## tetragonal Co2LaSrSi2 in P4mm
r²SCAN results
ρλ along the worst axis: 36.8 ×10⁻¹⁶ Ω m²

## orthorhombic Ga6Cu6Zr in Immm
r²SCAN results
Vzz(Zr): 1.70 ×10²¹ V/m²
EFG asymmetry (Zr): 0.69
Zr NQCC (absolute value): 7.23 MHz
highest nuclear quadrupole resonance frequency of zirconium: 2.01 MHz

## trigonal PtRbO6I in P312
GGA-PBEsol results
stiffness matrix element C33: 51.89 GPa
stiffness matrix element C44: 13.94 GPa
polycrystalline Poisson's ratio ν (Hill average): 0.305
longitudinal wave velocity of the polycrystalline aggregate: 4.017 km s⁻¹
transverse sound velocity vt of the polycrystalline aggregate: 2.127 km s⁻¹
Debye temperature derived from elastic moduli: 277.9 K

## monoclinic In5ZnMg6 in P2/m
r²SCAN results
shear modulus: 20.5 GPa
modulus of elasticity: 53.9 GPa
Poisson coefficient: 0.32
mass density: 4.98 g cm⁻³
bulk modulus: 48.7 GPa
universal anisotropy index A^U: 0.25

## tetragonal Al2Ru3Mn in P4/mmm
PBEsol+SOC results
remark: not the ground state
net spin moment: 0.36 μ_B/atom

## triclinic Sn3Ge4 in P1, Mn-on-Sn substitution (site 2 of 6), 1-in-12 replacement
r2SCAN+rVV10 results
electronic DOS in a window of about ±0.4 eV centered on the Fermi energy: 0.149 states/eV per atom
near-EF spin polarization: 23.68 %
net spin magnetic moment per cell: 3.535 μ_B
largest atomic spin magnetic moment: 3.913 μ_B

## tetragonal MnCaF4 in P4/nbm
r2SCAN+U results
average spin moment ms per Mn site including the moments it induces: 5 μ_B

## CaRu(BO3)2 in R-3
r²SCAN results
distance to the convex hull: 69 meV/atom
E_coh: 6.12 eV/atom
mass density: 4.06 g cm⁻³

## orthorhombic MnYB2 in Pnma, double counting: fixed, bands: r2scan, kelvin: 600
r2SCAN+DMFT at 600 K with a fixed double counting, paramagnetic results
calculated paramagnetic-phase band gap from dynamical mean-field theory: 0.0 eV
maximum persistent local magnetic moment along one axis in the paramagnetic state (DMFT): 0.31 μ_B
maximum root-mean-square z component of the instantaneous local moment in DMFT: 1.97 μ_B

## monoclinic VCs3Cl6 in P21/c
r2SCAN+U+rVV10 results
number of electrons in occupied 5p states per Cs atom: 6.0
centre of gravity of the occupied Cs 5p states with respect to the top of the valence band: -6.99 eV
number of electrons in occupied 3d states per V atom: 3.3
centre of gravity of the occupied V 3d states with respect to the top of the valence band: -1.75 eV
number of electrons in occupied 3p states per Cl atom: 5.6
centre of gravity of the occupied Cl 3p states with respect to the top of the valence band: -2.02 eV

## Ga2TeSeS in Cc
r2SCAN+rVV10 results
distance to the convex hull: 54 meV/atom
E_coh: 3.46 eV/atom
mass density: 4.86 g cm⁻³
formation energy E_f calculated with spin–orbit coupling (SOC): -0.588 eV/atom

## orthorhombic C8H12FeN2O4S in Pmc21
r2SCAN+rVV10 results
effective electron mass in the c direction: 8.9 m0

## hexagonal Mg6Ca2Ge3 in P-62m
r²SCAN results
interband ε2 at 0.5 eV: 40
interband ε2 at 0.75 eV: 20
interband ε2 at 1 eV: 8.6
interband ε2 at 1.25 eV: 12
interband ε2 at 1.5 eV: 22
interband ε2 at 2 eV: 20

## YHf2N3 in C2/m, C substituting for N (site 1 of 2), 1 in 15
r2SCAN+SOC results
electronic DOS in a window of about ±0.4 eV centered on the Fermi energy: 0.222 states/eV per atom

## cubic VScBa2O6 in Fm-3m
r²SCAN results
single-axis rms displacement u_rms (Ba, 0 K): 0.035 Å
single-axis rms displacement u_rms (Sc, 0 K): 0.046 Å
single-axis rms displacement u_rms (V, 0 K): 0.042 Å
single-axis rms displacement u_rms (O, 0 K): 0.058 Å

## amorphous Cu50Zr50 alloy
r²SCAN results
remark: a learned potential made the glass
ρ: 7.39 g cm⁻³

## cubic ordered Nb3In0.5Al0.5 in Pm-3
r²SCAN results
bare intraband plasma frequency ħω_p: 4.03 eV
lowest bulk plasmon energy: 19.60 eV
LSPR quality factor −ε′/ε″ (λ = 633 nm): 0.11
solar absorptance αs (opaque): 37 %
fraction of daylight transmitted by a 10-nm-thick film: 20 %
average interband dielectric loss factor ε″ over the 800–2500 nm band: 46

## triclinic AlIn5Nb in P-1
r²SCAN results
mass density: 6.89 g cm⁻³
E_coh: 3.21 eV/atom
DOS at the Fermi level: 0.45 per eV per atom

## NdMg2 (111) [Fd-3m] on top of As2Te3 (100) [C2/m]
r2SCAN+rVV10 results
shortest interatomic distance across the interface: 2.50 Å
interfacial dipole: -0.41 eV

## alpha-Ta, biaxially strained by -1.5% in the (111) plane
r²SCAN results
in-plane ρ0 × λ (⊥ c): 4.305 10⁻¹⁶ Ω m²
product of resistivity and electron mean free path along the c direction: 4.198 10⁻¹⁶ Ω m²
E(ε) − E(0): 7.197 meV/atom
avg. in-plane stress (+ = tension): -4.564 GPa

## monoclinic UHg3Rb2Br6 in C2/m
r2SCAN+rVV10 results
formation energy per atom: -1.25 eV/atom

## BaSrBi2O2Se3 in Cm
GGA-PBEsol results
G_Hill: 22.18 GPa
Hill Young's modulus EH: 56.70 GPa
frequency of the highest optical mode at Γ in the computed cell: 523.9 1/cm
alloy formation enthalpy from the C2/m parent compounds Sr2Bi2O2Se3 and Ba2Bi2O2Se3: 3.802 meV/atom
polycrystalline Poisson's ratio ν (Hill average): 0.278
longitudinal wave velocity of the polycrystalline aggregate: 3.272 km s⁻¹

## orthorhombic Rh3Sc4Ge in Pmmm
r²SCAN results
spectral reflectance R(λ) at 450 nm: 34 %
spectral reflectance R(λ) at 550 nm: 41 %
spectral reflectance R(λ) at 633 nm: 53 %
spectral reflectance R(λ) at 650 nm: 56 %

## monoclinic Ta2CoZn2O8 in C2/c
r²SCAN results
remark: without scattering by spins
a-axis lattice thermal conductivity at 300 K (r2SCAN, phonon BTE): 3.26 W/mK
lattice thermal conductivity along the b axis at 300 K (BTE, r2SCAN): 3.45 W/mK
lattice contribution to the c-axis thermal conductivity at 300 K from Boltzmann transport theory at the r2SCAN level: 5.12 W/mK
average lattice thermal conductivity κL at 300 K without isotope scattering (Boltzmann transport equation, r2SCAN): 3.96 W/mK
lattice thermal conductivity along the most conductive direction at 300 K (r2SCAN): 5.13 W/mK